{"compound": "KCu3O2", "space_group": "C2/c", "method": "DFT (r2SCAN)", "unit-cell volume (Z = 4) [Å³]": 482.6}
{"compound": "monoclinic KRbTiF4Cl2", "space_group": "#8", "method": "DFT (LDA)", "unit-cell volume [Å³]": 327.3, "number of formula units Z": 2}
{"compound": "CrCoNi6", "space_group": "I4/mmm", "method": "PET-OMat-S (machine-learned potential)", "unit-cell volume [Å³]": 350.2, "number of formula units Z": 4}
{"compound": "cubic SrPbAl2O6", "space_group": "#225", "method": "r2SCAN-L", "unit-cell volume (Z = 4) [Å³]": 434.1, "volume per atom [Å³]": 10.85}
{"compound": "rhombohedral Th3Sc3Hf4Pt7Au3Pb7Sn3", "space_group": "#160", "method": "r2SCAN+rVV10", "unit-cell volume (hexagonal axes, Z = 3) [Å³]": 2113}
{"compound": "tetragonal Re3Cr2", "space_group": "#123", "method": "mBEEF", "unit-cell volume [Å³]": 129.7, "number of formula units Z": 2, "volume per atom [Å³]": 12.97}
{"compound": "tetragonal PdCuGa2", "space_group": "#123", "method": "AM05", "unit-cell volume [Å³]": 55.09, "number of formula units Z": 1}
{"compound": "hexagonal ScSb", "space_group": "#194", "method": "PET-OMat-S (machine-learned potential)", "unit-cell volume [Å³]": 104.8, "number of formula units Z": 2}
{"compound": "tetragonal FePt4Au", "space_group": "#123", "method": "DFT (r2SCAN)", "unit-cell volume (6 atoms) [Å³]": 91.20}
{"compound": "tetragonal TiMn2C", "space_group": "#129", "method": "DFT (r2SCAN)", "unit-cell volume [Å³]": 96.64, "number of formula units Z": 2, "volume per atom [Å³]": 12.08}
{"compound": "rhombohedral Co2AgGe4", "space_group": "#166", "method": "PET-OMat-S (machine-learned potential)", "unit-cell volume (hexagonal axes, Z = 3) [Å³]": 340.2}
{"compound": "orthorhombic ordered ReSe1.5Te0.5", "space_group": "#31", "method": "PBE+D3(BJ)", "unit-cell volume [Å³]": 240.8, "number of atoms in the cell": 12}